First-principles data

Compound; Symmetry; Theory; Result
S3 Sn2 Te1; C2/m; r²SCAN+rVV10; "V_zz at the Te nucleus -3.56 ×10²¹ V/m²; Te quadrupolar asymmetry parameter η_Q 0.41"
Ni1 S3 Y4; P2/c; r2SCAN; "V_zz at the Ni nucleus -2.30 ×10²¹ V/m²; Ni quadrupolar asymmetry parameter η_Q 0.70; absolute value of the nuclear quadrupole coupling constant of nickel 9.00 MHz; highest Ni NQR frequency 4.86 MHz"